Computed values

r²SCAN+rVV10 and r²SCAN run on ordered SrSe0.8S0.2 (I4/mmm, #139) finished: hole Frohlich coupling = 2.19, hole polaron binding = 62 meV, hole polaron mass = 1.1 m_e, mean longitudinal polar phonon = 27 meV
r²SCAN with HSE06 band edges run on YAg/CdZnTe2 (001) interface (remark: this method failed its lab check) finished: hole barrier = 0.94 eV
DFT (r2SCAN) run on Y4Si3S12 (R3c) finished: formation energy = -1.62 eV/atom
DFT (r2SCAN) run on Mn (P4132, #213), (100) slab, top layer 2 Mn, then Mn finished: moment within spheres of topmost atoms (Mn) = 4.00 μB
r²SCAN+rVV10 run on CsBiSe2 (R-3m, #166) finished: quadrupole coupling size (Bi) = 16.3 MHz, highest NQR line (Bi) = 2.72 MHz, field gradient Vzz (Se) = -3.42 ×10²¹ V/m², field gradient's asymmetry (Se) = 0.00
r²SCAN+rVV10 run on La5IrSb2 (Pnma, #62), 193Ir Mössbauer spectrum finished: isomer shift against Ir metal (Ir) = 2.99 mm/s
PET-OMat-S+D3(BJ) (machine-learned potential) run on elpasolite Cs2KGaF6, uniaxially strained by +2% along [001] finished: volume = 18.8 Å³/atom
HSE06+SOC run on Hf2Se3S3 (Pm) finished: undoped conductivity over relaxation time (600 K) = 8.2e-05 ×10¹⁸ per Ω m s, undoped conductivity over relaxation time (900 K) = 0.0075 ×10¹⁸ per Ω m s
r²SCAN with HSE06 band edges run on Ba2BiTaO6 (C2/m), N on O's site, site 8j at 0.03 0.27 0.31, in the growth that favours it most (remark: The perfect crystal gains by a distortion that a defect or a carrier set off in another calculation, so it is probably unstable at 0 K, and these numbers are for the undistorted form) finished: formation energy with Fermi level in mid gap = 2.41 eV
DFT (r2SCAN) run on Mn4ScN5 (P3m1), neutral N vacancy, N-rich finished: formation energy = 1.41 eV
DFT (r2SCAN) run on CoZn4 (I4/mmm, #139) finished: calculated band gap = 0.00 eV
DFT (r2SCAN) run on BiSc(BO3)2 (R-3, #148) finished: electron Frohlich coupling = 3.22, electron polaron binding = 213 meV, electron polaron mass = 2.4 m_e, hole Frohlich coupling = 4.18, hole polaron binding = 279 meV, hole polaron mass = 5.6 m_e
hybrid DFT (HSE06) run on CuSbS3 (R-3, #148), W_Sb defect finished: transition level above valence band (+1/0) = 0.55 eV, transition level below conduction band (+1/0) = 0.32 eV
hybrid DFT (HSE06) run on LiAlGe2Si5As2 (C2/m, #12) finished: calculated least direct gap = 0.96 eV
hybrid DFT (HSE06) run on MnIrPtAu (Pmmm, #47) (remark: not the ground state) finished: lowest optical phonon at the zone centre (negative if imaginary) = 87.82 cm⁻¹
r²SCAN+U run on Ba6Ni5O15 (R32), (01-12) surface, ending in O over Ni finished: moment within spheres of topmost atoms (Ni) = 0.91 μB
r²SCAN+rVV10 run on Na2Zn11S12 (P-4m2, #115), gap: HSE06, wavelength: 589, thickness: 500 finished: calculated Kane energy of the transition across the least direct gap = 2.13 eV
HSE06+SOC run on Mg6Bi2PN (Fm-3m, #225), hole transport finished: highest power factor over relaxation time (with a coefficient of at least 100 microvolt per K, 300 K) = 4.7 ×10¹⁰ W/(m K² s), highest power factor over relaxation time (with a coefficient of at least 100 microvolt per K, 600 K) = 13 ×10¹⁰ W/(m K² s)
DFT (r2SCAN) run on BaLa2S2F4 (I4/mmm, #139), (001) slab finished: surface energy = 0.49 J/m2
DFT (r2SCAN) run on Ba5(BO3)3Cl (C2221, #20) (remark: signs depend on the cell's orientation) finished: ions' part of the Pockels coefficient (r63) = -0.38 pm/V, ions' part of the Pockels coefficient (r52) = -0.19 pm/V, ions' part of the Pockels coefficient (r41) = -0.28 pm/V
rSCAN run on Ti2MoRh (Pm-3m, #221) (remark: doubtful: it includes the strain energy of another functional's geometry) finished: formation energy = -0.55 eV/atom
DFT (r2SCAN) run on YAu2Al2 (I4/mmm, #139) finished: resistivity times mean free path, ρλ (along c) = 13.53 10⁻¹⁶ Ω m²
DFT (r2SCAN) run on Ho2ReC2 (Pnma) finished: formation energy = -0.59 eV/atom
r²SCAN with HSE06 band edges run on Cu2CdSnSe2S2 (C2, #5), F_Se defect, Δμ at the growth limit of lowest defect ΔH_f (remark: further charges may be stable) finished: formation energy with Fermi level in mid gap = 1.04 eV